At the r²SCAN+rVV10 level, monoclinic BaAg₂GeSe₂S₂ (space group C2) shows an electric field gradient V_zz at Ge of 1.80 ×10²¹ V/m², an electric field gradient asymmetry η at the germanium nucleus of 0.22, a magnitude of C_Q(Ge) of 8.51 MHz, a Ge NQR frequency ν_NQR (highest line) of 1.41 MHz, an electric field gradient V_zz at Se of 28.8 ×10²¹ V/m² and an electric field gradient asymmetry η at the selenium nucleus of 0.65.